Crystal & Space group & System & Theory & Remark & net magnetic moment of the simulation cell (spin only) [μB] & Largest on-site spin moment [μB] \\
\hline
chalcopyrite CdGeP2 & I-42d & Sc substituting for Cd, 1 in 8 & DFT-r2SCAN & doubtful: the moment doesn't fit the electron count, so bands are partly filled on this k-mesh & 0.752 & 0.256 \\